C14 Cr2Hf by PBEsol → unit-cell volume 172.1 Å³, number of formula units Z 4
IrCuAl4 (I422) by PET-OMat-S (machine-learned potential) → volume of the unit cell 185.9 Å³, number of formula units Z 2
ScTaO4 (P-4m2) by SevenNet-l3i5+D3(BJ) (machine-learned potential) → conventional cell volume (6 atoms) 62.99 Å³
CdRhSr (P2_1/c) by r²SCAN → unit cell volume 292.0 Å³, number of formula units Z 4, volume per atom 24.33 Å³